Simulation summary

[r2SCAN] Ag2Au8Bi (space group C2/m): absorption cross section per particle volume (C_abs/V) for a small sphere immersed in water, 400 to 700 nm = 22 μm²/μm³, absorption cross section per particle volume (C_abs/V) for a small sphere immersed in water, 700 to 1350 nm = 2.9 μm²/μm³
[r2SCAN] BaPtSn2 (space group Cmcm): absorption cross section per particle volume (C_abs/V) for a small sphere immersed in water, 400 to 700 nm = 16 μm²/μm³, absorption cross section per particle volume (C_abs/V) for a small sphere immersed in water, 700 to 1350 nm = 8.6 μm²/μm³
[r2SCAN+rVV10] GaHf4Se8 (space group R-3m): absorption cross section per particle volume (C_abs/V) for a small sphere immersed in water, 400 to 700 nm = 11 μm²/μm³, absorption cross section per particle volume (C_abs/V) for a small sphere immersed in water, 700 to 1350 nm = 2.4 μm²/μm³
[r2SCAN] LaPd4As2 (space group Cmmm): absorption cross section per particle volume (C_abs/V) for a small sphere immersed in water, 400 to 700 nm = 19 μm²/μm³, absorption cross section per particle volume (C_abs/V) for a small sphere immersed in water, 700 to 1350 nm = 6.8 μm²/μm³